| Formula | Space group | Functional | Magnetization M [μ_B/atom] |
|---|---|---|---|
| ReNF4 | P1 | r2SCAN+rVV10 | 0.00 |
| CoPO4 | P3121 | DFT (r2SCAN) | 0.00 |
| Ti2AsO | P63/mmc | DFT (PBE) | 0.00 |
| TeI | C2/m | r2SCAN+D4 | 0.00 |
| lithium barium rhenium nitride (LiBa2ReN4) | P21/m | DFT (r2SCAN) | 0.00 |
| PaHfTc2 intermetallic | Fm-3m | DFT (r2SCAN) | 0.00 |
| LuHgSe2Cl | C2/m | DFT (PBE) | 0.00 |
| potassium calcium iodide (KCaI3) | R-3c | r2SCAN+rVV10 | 0.00 |
| silver gold sulfide (Ag2Au3S5) | C2/m | DFT (r2SCAN) | 0.00 |
| lead oxide (PbO) | C2/c | r2SCAN+rVV10 | 0.00 |
| calcium iridium hydride (Ca2IrH5) | I4mm | DFT (r2SCAN) | 0.00 |
| Mg2FeTcO6 | R3 | r2SCAN+U | 0.30 |